Computed values

hybrid DFT (HSE06) predicts that holes trapped by the film itself in a-Si4N2O5 (remark: this method missed its lab check in oxides; a learned potential made the glass; HSE06 spreads holes too much in silica) has a standard deviation of the site distribution of vertical levels for the +2 to +1 transition, referenced to the valence band top of 0.96 eV and a standard deviation of the site distribution of vertical levels for the +1 to 0 transition, referenced to the valence band top of 0.27 eV.